Q: What does r2SCAN+rVV10 give for AgCdAlTe3 (space group Cm)?
A: The M_tot per f.u. is 0.00 μB.

Task: estimate the r²SCAN result for Bi2MgO5 (space group Pbca).
Answer: M_tot per f.u. 0.00 μB

Q: What does r²SCAN give for Fe4Pd4Pt (space group I4/mmm, no. 139)?
A: The M_tot per f.u. is 14.6 μB.

Q: What does r²SCAN give for Ti8MoGa2 (space group Immm, no. 71)?
A: The M_tot per f.u. is 0.00 μB.

Task: estimate the r²SCAN result for Ti4GeSe8 (space group R-3m, no. 166).
Answer: M_tot per f.u. 1.87 μB

Task: estimate the r2SCAN+rVV10 result for WMoO6 (space group P1, no. 1).
Answer: M_tot per f.u. 0.00 μB

Q: What does r²SCAN give for TiW8 (space group I4/mmm, no. 139)?
A: The M_tot per f.u. is 0.00 μB.

Task: estimate the r²SCAN result for HfNiSi (space group Pnma, no. 62).
Answer: M_tot per f.u. 0.00 μB

Task: estimate the r²SCAN result for Hf7Zr2Se (space group P-6m2, no. 187).
Answer: M_tot per f.u. 0.00 μB

Q: What does r2SCAN+rVV10 give for AgScSe2 (space group Pccn)?
A: The M_tot per f.u. is 0.00 μB.

Q: What does r²SCAN give for zinc blende TlP?
A: The M_tot per f.u. is 0.00 μB.

Task: estimate the PBEsol result for VIr2Ga (space group Fm-3m, no. 225) (remark: other calculations of this phase find no net moment).
Answer: M_tot per f.u. 1.93 μB

Task: estimate the r2SCANh result for Ca2RhVO6 (space group P2_1/c, no. 14).
Answer: M_tot per f.u. 0.00 μB

Q: What does r²SCAN give for Y2Ni15Ga2 (space group R-3m, no. 166)?
A: The M_tot per f.u. is 6.16 μB.

Task: estimate the HSE06 result for WPN (space group Pnma, no. 62).
Answer: M_tot per f.u. 0.00 μB

Q: What does r2SCAN+rVV10 give for Ge3AsP2 (space group C2/m, no. 12)?
A: The M_tot per f.u. is 0.00 μB.

Task: estimate the LDA result for PtIrCo (space group P3m1, no. 156) (remark: not the ground state).
Answer: M_tot per f.u. 1.55 μB

Q: What does rev-vdW-DF2 give for NbReS2Se2 (space group P3m1, no. 156)?
A: The M_tot per f.u. is 0.00 μB.

Q: What does r2SCAN+U give for CuMnF5 (space group P-1, no. 2)?
A: The M_tot per f.u. is 0.00 μB.

Task: estimate the LDA result for Mg2VI6 (space group C2/m, no. 12).
Answer: M_tot per f.u. 3.00 μB

Task: estimate the r²SCAN result for SrFeH8 (space group I-4m2, no. 119).
Answer: M_tot per f.u. 0.00 μB

Task: estimate the r²SCAN result for CsReCl6 (space group R-3).
Answer: M_tot per f.u. 2.0 μB

Task: estimate the r²SCAN result for Cu2CoSiTe4 (space group I-42m, no. 121) (remark: not the ground state).
Answer: M_tot per f.u. 2.91 μB

Task: estimate the r²SCAN result for CoNi2Pt (space group P4/mmm, no. 123).
Answer: M_tot per f.u. 4.05 μB

Q: What does r²SCAN give for TbScW2C3 (space group Cm, no. 8) (remark: 4f moments left out)?
A: The M_tot per f.u. is 0.00 μB.

Task: estimate the vdW-DF3-opt2 result for 4H(a)-TaSe2.
Answer: M_tot per f.u. 0.00 μB

Q: What does r2SCAN+rVV10 give for Zn3OF4 (space group Cmcm, no. 63)?
A: The M_tot per f.u. is 0.00 μB.

Task: estimate the r2SCAN+D4 result for WSe2 (space group P-6m2).
Answer: M_tot per f.u. 0.00 μB

Q: What does r²SCAN give for DyO(OH) (space group P-42_1m, no. 113) (remark: 4f moments left out)?
A: The M_tot per f.u. is 0.00 μB.

Task: estimate the PBE result for MnFeSe2 (space group P-4m2, no. 115) (remark: other calculations of this phase find no net moment).
Answer: M_tot per f.u. 3.1 μB

Task: estimate the r²SCAN result for La2Ir3Al9 (space group Cmcm, no. 63).
Answer: M_tot per f.u. 0.00 μB

Task: estimate the r²SCAN result for Ag2NbO3 (space group P2_1/c, no. 14).
Answer: M_tot per f.u. 0.00 μB